rock-salt TiC by r²SCAN -> ε at σ_max in tension 20 %, theoretical tensile strength along a cube axis 34.4 GPa
UPd₅Al₂ (I4/mmm) by r²SCAN -> ε at σ_max in tension 24 %, ideal tensile strength along the c axis 18.86 GPa